First-principles data

With PBEsol, we obtain for AlNNb2 (R-3m) a minimum optical phonon frequency ω_min at the Γ point (imaginary modes negative) of 103.5 1/cm, a ρ_ph(300 K) in the ab plane of 59.04 micro-ohm cm, a 300 K lattice-scattering resistivity along c of 199.8 micro-ohm cm, an electron-phonon mass enhancement parameter λ of 0.782 and a conduction-electron mean free path at room temperature of 1.942 nm.